Q: What does optB86b-vdW give for rhodium aluminide (space group P3m1, #156)?
A: The unit cell volume (4 atoms) is 57.95 Å³ and the volume per atom is 14.49 Å³.

Task: estimate the r²SCAN+rVV10 result for NaCeAuSe3 (space group P21/m, #11).
Answer: conventional cell volume (Z = 2) 306.4 Å³

Task: estimate the rVV10 result for TaNbCSe2 (space group P3m1, #156).
Answer: unit cell volume (Z = 1) 89.13 Å³

Q: What does DFT (r2SCAN) give for TbNi3CuIn (space group R3m, #160)?
A: The volume of the unit cell (hexagonal axes) is 260.8 Å³ and the number of formula units Z is 3.

Q: What does PET-OMat-S (machine-learned potential) give for GaAlAsSb (space group Pmm2, #25)?
A: The unit cell volume is 107.3 Å³ and the number of formula units Z is 1.

Task: estimate the CHGNet 0.3.0 (machine-learned potential) result for cubic perovskite RbMnF3 (space group Pm-3m).
Answer: cell volume V 79.51 Å³ and number of atoms in the cell 5

Task: estimate the PET-OMAD-S (machine-learned potential) result for InAl3As4 (space group Cm, #8).
Answer: cell volume V 385.8 Å³ and number of atoms in the cell 16

Q: What does LAK give for TiMo3CN3 (space group Pm-3m, #221)?
A: The cell volume is 82.50 Å³, the number of formula units Z is 1 and the volume per atom is 10.31 Å³.

Task: estimate the DFT (r2SCAN) result for KB3CN2 (space group Cmcm, #63).
Answer: unit cell volume (Z = 4) 364.3 Å³

Q: What does r²SCAN+rVV10 give for TaVO4 (space group P2/c, #13)?
A: The unit cell volume is 129.8 Å³ and the number of formula units Z is 2.

Task: estimate the DFT (r2SCAN) result for CrO(PO4) (space group P4/n, #85).
Answer: unit cell volume (Z = 2) 166.3 Å³ and volume per atom 11.88 Å³

Task: estimate the DFT (PBE) result for Mg2CdZnO4 (space group R3m, #160).
Answer: volume of the conventional unit cell (hexagonal axes, 24 atoms) 257.7 Å³